Formula & Symmetry & Theory & Remark & Result \\
\hline
orthorhombic Ag4 Ga1 Sn1 & Imma, No. 74 & r2SCAN & - & formation energy relative to the convex hull 63 meV/atom; atomisation energy per atom 2.88 eV per atom; DOS at the Fermi level 0.29 per eV per atom; Sommerfeld parameter γ from the bare DOS at E$_F$ 4.08 mJ/(mol K²); crystal density 9.15 g/cc; SOC-corrected formation energy 0.053 eV per atom \\
trigonal S1 Y2 & P-3m1, No. 164 & r2SCAN+rVV10 & - & formation energy relative to the convex hull 31 meV/atom; atomisation energy per atom 5.44 eV per atom; DOS at the Fermi level 0.51 per eV per atom; Sommerfeld parameter γ from the bare DOS at E$_F$ 3.63 mJ/(mol K²); crystal density 4.51 g/cc \\
amorphous Mo41B40W19 & - & r2SCAN & a learned potential made the glass & DOS at the Fermi level 0.46 per eV per atom; unrenormalized Sommerfeld coefficient γ 1.3 ×10⁻⁴ k_B/K per atom \\
orthorhombic In2 S1 Se2 & Imm2, No. 44 & PET-OMAD-S (machine-learned potential) & - & lowest zone-centre optic mode frequency (negative when imaginary) 55.38 cm^-1; average linear thermal expansion coefficient at 300 K 9.262 ppm/K; Grüneisen parameter at 300 K 0.429; heat capacity at 300 K under constant pressure 118.60 J/(mol K); S_298.15 199.65 J/(mol K) \\